First-principles data

Y$_{3}$Se$_{2}$S (P$\bar{3}$m1, no. 164) was studied in r²SCAN, where its VLT (10 nm film) equals 76 %, its spectral width of the indefinite-permittivity range equals 0.00 eV and its interband ε$_{2}$ averaged over 800–2500 nm equals 9.0.